First-principles data

When Ca4PdAg3 (Pmm2) is calculated with DFT-r2SCAN, the permittivity at 633 nm (ε1) is -10 and the permittivity at 633 nm (ε2) is 11.
We ran SCAN on hcp vanadium metal (P6₃/mmc) and found that its density of states within about 0.2 eV of the Fermi level is 1.672 states/eV per atom, its mean Fermi velocity is 3.308 10⁵ m/s and its energy relative to the bcc structure is 261.5 meV/atom.
When BaYbCo₄O₇ (Pna2₁) is calculated with r2SCAN+U, the energy above hull is 1 meV/atom and the density is 6.26 g/cm³.
We ran DFT-r2SCAN on Sr4CaSi2 (C2/c) and found that its volume is 35.9 Å³/atom.
We ran DFT-r2SCAN on a (100) slab of lacunar spinel GaTi₄S₈ (top layer 2 S, then 2 S and 2 Ti) and found that its work function is 4.90 eV.
When RaVN₂ (Cmce) is calculated with DFT-r2SCAN, the volume is 17.5 Å³/atom.
When BaY2Si2O7F2 (P-1) is calculated with DFT-r2SCAN, the rms displacement along one axis at 298 K (Ba) is 0.084 Å, the rms displacement along one axis at 298 K (Y) is 0.068 Å, the rms displacement along one axis at 298 K (Si) is 0.065 Å, the rms displacement along one axis at 298 K (O) is 0.084 Å and the rms displacement along one axis at 298 K (F) is 0.111 Å.
When Au2Cu (I4/mcm) is calculated with MS-PBEl (remark: doubtful), the density of states within about 0.2 eV of the Fermi level is 0.333 states/eV per atom.
When silicon on the aluminum site (Si_{Al}) in rhombohedral tetraaluminium tricarbide (6c site (0, 0, 0.13), most favorable growth conditions for this defect) is calculated with r2SCAN with HSE06 band edges (remark: further charges may be stable), the formation energy with Fermi level at valence band top (charge +1) is -1.16 eV and the formation energy with Fermi level at valence band top (charge 0) is 0.98 eV.
We ran DFT-r2SCAN on CsHgBrCl2 (P21/m) and found that its density is 3.840 g/cm³, its mean distance to the nearest neighbour is 2.701 Å, its lattice constant a is 7.954 Å, its lattice constant b is 6.051 Å, its lattice constant c is 9.475 Å and its β of the conventional cell is 113.3 °.
We ran DFT-PBEsol on Sc₂RuMg (P4/mmm) (at a pressure of 1.5 GPa) (remark: without LO-TO splitting) and found that its highest zone-center phonon is 289 cm-1.
We ran DFT-r2SCAN on LaAu4In (F-43m) and found that its interband ε2 (0.5 eV) is 9.7, its interband ε2 (0.75 eV) is 117, its interband ε2 (1 eV) is 75, its interband ε2 (1.25 eV) is 53, its interband ε2 (1.5 eV) is 53 and its interband ε2 (2 eV) is 19.
We ran DFT-r2SCAN on Mg₂NiSn₂ (C2/m) and found that its interband ε2 (0.5 eV) is 42, its interband ε2 (0.75 eV) is 40, its interband ε2 (1 eV) is 24, its interband ε2 (1.25 eV) is 18, its interband ε2 (1.5 eV) is 18 and its interband ε2 (2 eV) is 20.
When Ba2YCu3O6 (P4/mmm) is measured, the bulk modulus is 125 GPa (tetragonal, high-pressure X-ray diffraction). We ran r2SCAN+U on tetragonal Ba₂YCu₃O₆ (P4/mmm) and found that its bulk modulus is 107 GPa.
We ran DFT-r2SCAN on Ba₃NiON₂ (P4/mmm) and found that its energy above hull is 4 meV/atom, its cohesive energy is 4.54 eV/atom and its density is 5.71 g/cm³.
We ran MS-PBEl on Mg3ZnSeS2Te (C2) and found that its hole mass (harmonic mean over directions) is 0.661 m_e.